Calculations on Sr<sub>2</sub>Zn<sub>5</sub>Sn<sub>3</sub> (space group No. 99) with r²SCAN yield an interband imaginary permittivity ε″ at 3 eV of 17 and an interband imaginary permittivity ε″ at 5 eV of 5.4.